Computed values

We ran SevenNet-0 (machine-learned potential) on Zr3InN4 (Pm-3m) and found that its conventional cell volume is 99.17 Å³ and its number of atoms in the cell is 8.
When rutile hafnium(IV) oxide is calculated with PBE, the conventional cell volume is 77.32 Å³ and the number of atoms in the cell is 6.
We ran r²SCAN on Ru63Cu (Fmm2) and found that its conventional cell volume (256 atoms) is 3448 Å³.
When yttrium orthoniobate (P-4m2) is calculated with r²SCAN, the conventional cell volume is 68.78 Å³ and the number of formula units Z is 1.